Simulation summary

C₇H₆S₅ (P1̄) was studied in r²SCAN+rVV10, where its bulk modulus K equals 11 GPa.